The oxygen self-interstitial in 9R perovskite barium metasilicate was studied in r2SCAN with HSE06 band edges (remark: further charges may be stable), where its transition level above valence band (0/-2) equals 2.48 eV and its transition level below conduction band (0/-2) equals 2.83 eV.
Within r2SCAN+rVV10 with HSE06 band edges, antisite sulfur on the cadmium sublattice in orthorhombic Cd2HgS3 (Cmc21, orthorhombic) (in the growth that favours it most) (remark: further charges may be stable) is found to have a formation energy with Fermi level at valence band top (charge +3) of 0.99 eV, a formation energy with Fermi level at valence band top (charge +2) of 0.75 eV, a formation energy with Fermi level at valence band top (charge +1) of 1.09 eV and a formation energy with Fermi level at valence band top (charge 0) of 1.79 eV.
rhombohedral SnS (stannous sulfide) (R3m, rhombohedral) was studied in r2SCAN+rVV10, where its hole mass (in the ab plane) equals 0.17 m_e and its hole mass (along c) equals 0.15 m_e. Experiment gives SnS (orthorhombic, Pnma) a hole mass of 0.2 m_e (single crystal, in the basal plane, infrared free-carrier reflection) and a hole mass of 0.95 m_e (density-of-states).
monoclinic ZnMgCd4Se5Te (Cm, monoclinic) (-3% biaxial strain in the (001) plane, other dimensions held) was studied in DFT (PBEsol), where its lowest optical phonon at the zone centre (negative if imaginary) equals 23.29 cm⁻¹.
CaMgAu2Zn2 (P-3m1) was studied in r2SCAN meta-GGA, where its shear modulus equals 29.2 GPa, its Young's modulus equals 76.8 GPa, its Poisson ratio equals 0.31, its density equals 8.35 g/cm³, its hydrostatic bulk modulus equals 62.1 GPa and its universal anisotropy index equals 0.59.
Within HSE06 hybrid DFT, monoclinic SnAu2BaTe2Se2 (C2, monoclinic) is found to have an energy of formation of -0.73 eV/atom.
Within DFT (PBEsol), NaLiCd3O4 (Cm) is found to have a bulk modulus of 69 GPa.
Mg2In5 (I4/mmm) was studied in r2SCAN meta-GGA, where its mean Bader basin volume (Mg) equals 8.4 Å³ and its mean Bader basin volume (In) equals 32.1 Å³.